Simulation summary

1. hexagonal Ba<sub>3</sub>Rh(CN)<sub>3</sub> [#176]: HSE06+SOC electrical conductivity per relaxation time σ/τ of the undoped material at 600 K 0.00077 ×10¹⁸ per Ω m s, electrical conductivity per relaxation time σ/τ of the undoped material at 900 K 0.028 ×10¹⁸ per Ω m s
2. orthorhombic In<sub>2</sub>O<sub>3</sub> [#62]: r2SCAN+SOC (remark: The undoped crystal's own electrons and holes change the coefficient by 10 μV/K or more up to 10¹⁸ per cm³ at 600 K and up to 10¹⁹ at 900 K, and the second set's often at heavier doping and lower temperature too. Those values, of which some even have their sign reversed, hang on the gap, and on giving electrons and holes the same relaxation time. r2SCAN usually makes a gap too narrow. HSE06 gives these bands a gap of 1.68 eV) electrical conductivity per relaxation time σ/τ of the undoped material at 600 K 0.0023 ×10¹⁸ per Ω m s, electrical conductivity per relaxation time σ/τ of the undoped material at 900 K 0.084 ×10¹⁸ per Ω m s
3. monoclinic Au<sub>3</sub>GeP<sub>7</sub> [#11]: r2SCAN+SOC (remark: The undoped crystal's own electrons and holes change the coefficient by 10 μV/K or more up to 10²⁰ per cm³ at 300 K, up to 10²¹ at 600 K and up to 10²¹ at 900 K, and the second set's often at heavier doping and lower temperature too. Those values hang on the overlap, and on giving electrons and holes the same relaxation time. r2SCAN can close a real gap. HSE06 gives these bands no gap) undoped conductivity-to-relaxation-time ratio in the third most conductive principal direction at 300 K 11 ×10¹⁸ per Ω m s, undoped conductivity-to-relaxation-time ratio in the third most conductive principal direction at 600 K 13 ×10¹⁸ per Ω m s, undoped conductivity-to-relaxation-time ratio in the third most conductive principal direction at 900 K 15 ×10¹⁸ per Ω m s
4. Cu2ZnSnTe3Se [Cm]: HSE06+SOC undoped conductivity-to-relaxation-time ratio in the third most conductive principal direction at 300 K 0.0033 ×10¹⁸ per Ω m s, undoped conductivity-to-relaxation-time ratio in the third most conductive principal direction at 600 K 0.14 ×10¹⁸ per Ω m s, undoped conductivity-to-relaxation-time ratio in the third most conductive principal direction at 900 K 0.69 ×10¹⁸ per Ω m s
5. triclinic SrAg<sub>2</sub>GeSeS<sub>3</sub> [#1]: HSE06+SOC electrical conductivity per relaxation time σ/τ of the undoped material at 600 K 1.4e-05 ×10¹⁸ per Ω m s, electrical conductivity per relaxation time σ/τ of the undoped material at 900 K 0.0015 ×10¹⁸ per Ω m s
6. BiSbTe3 [R3m]: HSE06+SOC electrical conductivity per relaxation time σ/τ of the undoped material at 300 K 0.48 ×10¹⁸ per Ω m s, electrical conductivity per relaxation time σ/τ of the undoped material at 600 K 2.8 ×10¹⁸ per Ω m s, electrical conductivity per relaxation time σ/τ of the undoped material at 900 K 6.4 ×10¹⁸ per Ω m s
7. monoclinic Sr<sub>2</sub>ZnPN [#11]: HSE06+SOC electrical conductivity per relaxation time σ/τ of the undoped material at 900 K 0.00038 ×10¹⁸ per Ω m s
8. triclinic Ba<sub>5</sub>Ti<sub>2</sub>N<sub>6</sub> [#2]: r2SCAN+SOC ratio of electrical conductivity to relaxation time along the highest-conductivity axis at 900 K without doping 0.00016 ×10¹⁸ per Ω m s, undoped conductivity-to-relaxation-time ratio in the second most conductive principal direction at 900 K 0.00014 ×10¹⁸ per Ω m s, undoped conductivity-to-relaxation-time ratio in the third most conductive principal direction at 900 K 6.1e-05 ×10¹⁸ per Ω m s